First-principles data

(12$\bar{3}$0) AcCl$_3$ surface (space group P6$_3$/m, hexagonal), Cl termination above Cl, Ac and 2 Cl | r²SCAN+rVV10 | specific surface energy 0.3 J m-2
(0001) TiTa$_6$Nb$_2$ surface (space group P$\bar{3}$m1, trigonal), film 17.0 angstroms in thickness | BEEF-vdW | specific surface energy 2.7 J m-2
(010) KCuHfS$_3$ surface (space group Cmcm, orthorhombic) | r²SCAN+rVV10 | specific surface energy 0.5 J m-2
(010) YScIr surface (space group Pnma, orthorhombic), film 12.7 angstroms in thickness | hybrid DFT (HSE06) (remark: doubtful: it includes the strain energy of another functional's geometry) | specific surface energy 1.2 J m-2
Pb3CdSeTe3 (space group Amm2), (010) surface, 8.8 Å film | hybrid DFT (HSE06) | specific surface energy 0.2 J m-2
(10$\bar{1}$) pseudowollastonite-type BaGeO$_3$ surface | DFT (r2SCAN) | specific surface energy 0.6 J m-2
(100) Ru$_3$RhAl$_4$ surface (space group I4/mmm, tetragonal), film 8.4 angstroms in thickness | DFT (PBEsol) | specific surface energy 2.5 J m-2
(001) RuAsSe surface (space group Pc, monoclinic) | r²SCAN+rVV10 (remark: may be polar) | specific surface energy 1.4 J m-2
(11$\bar{1}$) Ti$_4$V$_3$ surface (space group P2$_1$/m, monoclinic) | DFT (r2SCAN) | specific surface energy 2.2 J m-2
(11$\bar{2}$0) Co$_4$PtNi$_3$ surface (space group R3m, rhombohedral), film 6.3 angstroms in thickness | EAM (force field) | specific surface energy 2.3 J m-2
Sc3Se4 (space group C2/m), (001) surface | DFT (r2SCAN) | specific surface energy 0.5 J m-2
Ca3Th3F16 (space group P321), (10-11) surface | r²SCAN+rVV10 (remark: perhaps lowered by a distortion) | specific surface energy 0.9 J m-2